DFT results

When NbAs(103)/KErS₂(101̄4) is calculated with r2SCAN+rVV10, the minimum atom–atom distance between film and substrate is 2.61 Å and the interfacial dipole energy is 1.35 eV.